{"compound": "Ga6P3SbAs2", "space_group": "Cm", "method": "GFN1-xTB (tight binding)", "unit cell volume (24 atoms) [Å³]": 574.0}
{"compound": "WCo5", "space_group": "Pmmm", "method": "DFT-PBEsol", "unit cell volume (6 atoms) [Å³]": 66.84}
{"compound": "CaLiNiP2", "space_group": "I-4m2", "method": "DFT-PBEsol", "unit cell volume (Z = 2) [Å³]": 144.7, "volume per atom [Å³]": 14.47}
{"compound": "NaGaAsH", "space_group": "P6_3mc", "method": "DFT-r2SCAN", "unit cell volume [Å³]": 146.7, "number of formula units Z": 2, "volume per atom [Å³]": 18.33}
{"compound": "La4MgMo2O12", "space_group": "C2/m", "method": "r²SCAN+U", "unit cell volume [Å³]": 555.6, "number of atoms in the cell": 38}
{"compound": "Cd2As3I", "space_group": "C2/c", "method": "DFT-r2SCAN", "unit cell volume (Z = 4) [Å³]": 653.4}
{"compound": "BiSbTe3", "space_group": "R3m", "method": "rev-vdW-DF2", "unit cell volume (hexagonal axes) [Å³]": 507.4, "number of atoms in the cell": 15}
{"compound": "HgZn5S6", "space_group": "C222", "method": "DFT-r2SCAN", "unit cell volume [Å³]": 492.4, "number of formula units Z": 2, "volume per atom [Å³]": 20.52}